First-principles data

When monoclinic F8 Ni1 Pd2 in C2/m, monoclinic is calculated with r²SCAN+U, the net magnetic moment is 0.00 μB per atom.
We ran the study of a defect (r²SCAN, against HSE06's band edges) on a silver atom occupying a germanium lattice site in monoclinic Ge1 Nb2 O6 in C2/c, monoclinic and found that its defect's formation energy in mid-gap, under the growth that favours it is 1.44 eV.
We ran DFT (r2SCAN) on trigonal Al1 Cs1 O8 S2 in P-3m1, trigonal and found that its volume is 15.5 Å³ per atom.
We ran rVV10 on orthorhombic C1 N6 O1 in Pnma, orthorhombic and found that its lowest optical phonon at the zone centre (negative if imaginary) is 25.96 cm⁻¹.
When the (100) facet of tetragonal Cu2 P1 Se4 in I-42m, tetragonal (terminated by 2 Se over Cu<sub>2</sub>P) is calculated with DFT (r2SCAN), the outer atoms move out from slab middle (Se) is 0.07 Å.
We ran r²SCAN+U on a randomly mixed alloy of Y<sub>0.375</sub>Gd<sub>0.625</sub>TiO<sub>3</sub> in Pnma, orthorhombic and found that its formation energy is -3.57 eV per atom.
When monoclinic Ba1 F10 Se2 in C2/c, monoclinic is calculated with r²SCAN+rVV10, the vibrational free energy (50 K) is 51 meV/atom, the vibrational free energy (100 K) is 47 meV/atom, the vibrational free energy (200 K) is 33 meV/atom, the vibrational free energy (298 K) is 10 meV/atom, the vibrational free energy (600 K) is -100 meV/atom and the vibrational free energy (1000 K) is -303 meV/atom.
When trigonal La2 O2 Se1 in P-3m1, trigonal (external pressure of 0.5 GPa) is calculated with HSEsol, the computed band gap is 3.26 eV.
When monoclinic Ag1 Cd5 Cl12 in C2/m, monoclinic is calculated with r²SCAN+rVV10 shifted to the HSE06 gap, the refractive index at long wavelengths is 1.93, the electronic permittivity is 3.72, the refractive index at 589 nm is 2.06, the birefringence at long wavelengths is 0.179, the birefringence at 589 nm is 0.344 and the onset of direct absorption at 1 per μm is 1.67 eV.
When monoclinic Nb1 Pt5 Ti6 in P2/m, monoclinic is calculated with DFT (r2SCAN), the sizes of spin moments (with spin-orbit coupling, Nb) is 0.15 μB.
We ran anisotropic Eliashberg theory in r²SCAN on rhombohedral Bi3 Te4 in R-3m, rhombohedral and found that its superconducting temperature by anisotropic Eliashberg theory in r2SCAN is 5.2 K.
We ran DFT (r2SCAN) on Sr2NdTaO6 in P21/c and found that its electron Frohlich coupling is 2.70, its electron polaron binding is 187 meV, its electron polaron mass is 1.3 m_e and its mean longitudinal polar phonon is 67 meV.